DFT results

Ca3 Ge4 Pd2 (C2/m) by r2SCAN -> interband ε2 (0.5 eV) 44, interband ε2 (0.75 eV) 35, interband ε2 (1 eV) 27, interband ε2 (1.25 eV) 26, interband ε2 (1.5 eV) 17, interband ε2 (2 eV) 13
S1 Se1 Ti1 (P-3m1) by r²SCAN+D3(BJ) -> lowest optical phonon at the zone centre (negative if imaginary) 32.21 cm⁻¹
Mg2Cd5S7 (R3m) by HSE06 (remark: without LO-TO splitting) -> top optical phonon 391 cm-1
Br14 Mn3 Rb6 (P3) by HSE06 -> calculated band gap 0.6 eV